DFT results

Calculations on MgV<sub>3</sub>O<sub>8</sub> (C2/c, monoclinic) with r²SCAN+U yield a max. atomic-sphere spin moment m<sub>s</sub> of 0.70 μ_B and an energy of the lowest competing magnetic order relative to the lowest altermagnetic order of -0.3 meV per magnetic atom.
Calculations on Co<sub>5</sub>Ga<sub>4</sub>Al (P4/mmm, tetragonal) with DFT (r2SCAN) yield a max. atomic-sphere spin moment m<sub>s</sub> of 0.73 μ_B.
With r²SCAN+rVV10, we obtain for USbS<sub>4</sub> (P2/m, monoclinic) a max. atomic-sphere spin moment m<sub>s</sub> of 1.22 μ_B.
With DFT (r2SCAN), we obtain for MgOs<sub>2</sub>O<sub>6</sub> (P4<sub>2</sub>/mnm, tetragonal) a max. atomic-sphere spin moment m<sub>s</sub> of 1.03 μ_B and an energy of the lowest competing magnetic order relative to the lowest altermagnetic order of -72 meV per magnetic atom.
Calculations on KBaPuO<sub>4</sub> (I4mm, tetragonal) with r²SCAN+U yield a max. atomic-sphere spin moment m<sub>s</sub> of 2.68 μ_B.
Calculations on LaVOSe<sub>2</sub> (C2/m, monoclinic) with DFT (r2SCAN) yield a max. atomic-sphere spin moment m<sub>s</sub> of 1.86 μ_B.
Calculations on SrMn<sub>2</sub>B<sub>6</sub> (Immm, orthorhombic) with DFT (r2SCAN) yield a max. atomic-sphere spin moment m<sub>s</sub> of 2.28 μ_B.
Calculations on CrMnB (C2/c, monoclinic) with DFT (r2SCAN) yield a max. atomic-sphere spin moment m<sub>s</sub> of 1.95 μ_B, a mean spin-splitting energy over the uppermost 1 eV of the occupied bands of 0.155 eV, an average spin splitting in the lowest 1 eV of unoccupied states of 0.17 eV and a maximal spin polarization P of the charge current of 15 %.